Computed values

We ran HSE06 on GaBe₂CuS₄ (I-4) and found that its cell volume V is 262.6 Å³, its number of atoms in the cell is 16 and its volume per atom is 16.41 Å³. When GaTa₄Hf₄Si₃ (P2) is calculated with HSE06, the cell volume V (12 atoms) is 208.9 Å³. When SnRh₂Ca₈ (C2/m) is calculated with r²SCAN, the cell volume V is 659.1 Å³, the number of atoms in the cell is 22 and the volume per atom is 29.96 Å³. We ran r²SCAN on Al₆P₂As₃Sb (P-4m2) and found that its cell volume V (Z = 1) is 276.7 Å³. When Co₂SrO₃ (Cmmm) is calculated with PBEsol, the cell volume V is 151.7 Å³, the number of atoms in the cell is 12 and the volume per atom is 12.64 Å³. When SnGeSe2 (P4/mmm) is calculated with r²SCAN, the cell volume V is 99.29 Å³ and the number of atoms in the cell is 4. We ran r²SCAN+rVV10 on ErHoTl₂Se₄ (P2/m) and found that its cell volume V is 224.2 Å³ and its number of formula units Z is 1. When Sb4STe5 (C2/m) is calculated with rVV10, the cell volume V is 652.4 Å³ and the number of formula units Z is 2. When Ga₅PAs₃Sb (R3m) is calculated with PBEsol, the cell volume V (hexagonal axes, 30 atoms) is 698.0 Å³. When In₂CdSe₂Te₂ (C2) is calculated with SCAN+rVV10, the cell volume V (Z = 2) is 447.9 Å³. When BaTi2O5 (C2) is calculated with r²SCAN, the cell volume V (Z = 6) is 612.5 Å³ and the volume per atom is 12.76 Å³. We ran PET-MAD-S 1.6 (machine-learned potential) on Na3SeH (Pm-3m) and found that its cell volume V (5 atoms) is 89.17 Å³. When L21 AlCu₂Sc is calculated with r²SCAN, the cell volume V (16 atoms) is 233.6 Å³. When AlGaAu₂S₄ (I-4) is calculated with PBE, the cell volume V (16 atoms) is 344.2 Å³ and the volume per atom is 21.52 Å³. We ran MACE-MPA-0+D3(BJ) (machine-learned potential) on TlIn3H4Se4 (P1) and found that its cell volume V (Z = 1) is 306.7 Å³. We ran rev-vdW-DF2 on NiAsS₃ (C2/m) and found that its cell volume V is 365.3 Å³ and its number of formula units Z is 4. When NiMg₃O₄ (Cmcm) is calculated with r²SCAN+U, the cell volume V (Z = 4) is 350.7 Å³. We ran vdW-DF-C09 on SrGe₂I₆ (C2/m) and found that its cell volume V is 659.6 Å³ and its number of atoms in the cell is 18. We ran r²SCAN+rVV10 on Ga₂SbAs₃ (Cm) and found that its cell volume V is 861.8 Å³, its number of atoms in the cell is 36 and its volume per atom is 23.94 Å³. When BiSeI (bismuth selenoiodide) (Cmc2₁) is calculated with r²SCAN+D3(BJ), the cell volume V (12 atoms) is 418.1 Å³ and the volume per atom is 34.84 Å³. We ran r²SCAN on GaB₂AsSb₂ (Imm2) and found that its cell volume V (Z = 2) is 235.1 Å³. When Ga₂GeTe₄ (C2/m) is calculated with MACE-MPA-0 (machine-learned potential), the cell volume V (14 atoms) is 424.8 Å³. When SrCuYSe3 (P21/m) is calculated with PET-OMAD-S+D3(BJ) (machine-learned potential), the cell volume V is 279.7 Å³ and the number of atoms in the cell is 12. We ran r²SCAN on OsMgO₄ (Cmmm) and found that its cell volume V (12 atoms) is 130.0 Å³. When AlNiPt₂Co₂ (C2/m) is calculated with PBEsol, the cell volume V is 149.9 Å³, the number of atoms in the cell is 12 and the volume per atom is 12.49 Å³. When Au2CSe (Cmcm) is calculated with r²SCAN+rVV10, the cell volume V (Z = 8) is 558.1 Å³ and the volume per atom is 17.44 Å³. When Ga₄Au₃IrSr₂ (P-4m2) is calculated with r²SCAN, the cell volume V is 205.2 Å³ and the number of atoms in the cell is 10. When PbCdTeO6 (P-31c) is calculated with r²SCAN, the cell volume V (18 atoms) is 241.4 Å³. We ran BEEF-vdW on RhIrHfMg (F-43m) and found that its cell volume V (Z = 4) is 261.9 Å³ and its volume per atom is 16.37 Å³. We ran r²SCAN+rVV10 on LiGeO₂F (Pnma) and found that its cell volume V (Z = 8) is 352.0 Å³. We ran r²SCAN on LiBeSO₄F (Cc) and found that its cell volume V (Z = 4) is 369.6 Å³ and its volume per atom is 11.55 Å³. When AlCuNi₂ (I4/mmm) is calculated with MS-B86bl, the cell volume V is 90.41 Å³ and the number of atoms in the cell is 8.